First-principles data

Compound & Symmetry & Functional & States at the Fermi level [per eV per atom] \\
\hline
YAgSi₂ & Cmcm & r²SCAN & 0.23 \\